First-principles data

Ru4MnTi2Sc [I4_1/amd, #141] by r2SCAN => unit cell volume (32 atoms) 467.2 Å³
Sn3Ba2O8 [C2/m, #12] by N12 => unit cell volume 416.6 Å³, number of atoms in the cell 26
BeMoSi [Fdd2, #43] by PBEsol => cell volume V (Z = 8) 292.3 Å³
half-Heusler PdMgSb by r2SCAN => unit cell volume (12 atoms) 249.5 Å³, volume per atom 20.79 Å³